{"formula": "sodium cyanide phase III", "xc": "PET-OMAD-S (machine-learned potential)", "unit cell volume [Å³]": 94.84, "number of formula units Z": 2}
{"formula": "SnClF", "sg": "P21/m", "xc": "r2SCAN+rVV10", "unit cell volume (Z = 2) [Å³]": 135.5}
{"formula": "Ba(O2)3", "sg": "C2/c", "xc": "r2SCAN", "volume of the unit cell (Z = 4) [Å³]": 455.6}
{"formula": "orthorhombic CsBi", "sg": "P2₁2₁2₁", "xc": "r2SCAN+rVV10", "volume of the unit cell [Å³]": 788.3, "number of atoms in the cell": 16}
{"formula": "cubic VIrGe", "sg": "F-43m", "xc": "PBEsol", "cell volume V (Z = 4) [Å³]": 192.5}
{"formula": "monoclinic Pb₃SnSe₄", "sg": "C2/m", "xc": "PBEsol", "unit cell volume (Z = 2) [Å³]": 445.4}
{"formula": "CuIn2", "sg": "Fm-3m", "xc": "r2SCAN", "cell volume [Å³]": 249.7, "number of atoms in the cell": 12, "volume per atom [Å³]": 20.81}
{"formula": "monoclinic Li₅AgCl₆", "sg": "C2/m", "xc": "LDA", "conventional cell volume (Z = 2) [Å³]": 388.6}
{"formula": "cubic TiOsIn₂", "sg": "F-43m", "xc": "BEEF-vdW", "volume of the conventional unit cell (16 atoms) [Å³]": 290.1}
{"formula": "trigonal Cu₇Ag₂", "sg": "P-31m", "xc": "EAM (force field)", "volume of the conventional unit cell [Å³]": 120.3, "number of formula units Z": 1}
{"formula": "rhombohedral Zn₄SeS₃", "sg": "R3m", "xc": "r2SCAN", "unit cell volume (hexagonal axes) [Å³]": 487.9, "number of atoms in the cell": 24, "volume per atom [Å³]": 20.33}
{"formula": "orthorhombic Cd₄Se₂STe", "sg": "Cmmm", "xc": "PBEsol", "volume of the unit cell [Å³]": 364.5, "number of formula units Z": 2}